Calculated properties

orthorhombic CuHgPdO4 (Imma) by r²SCAN => net magnetic moment μ 0.00 Bohr magnetons per atom
FeNi4 (Immm) by AM05 => net magnetic moment μ 1.03 Bohr magnetons per atom [lab value: Fe0.2Ni0.8 (alloy, Fm-3m): saturation moment per atom = 1.04 μB]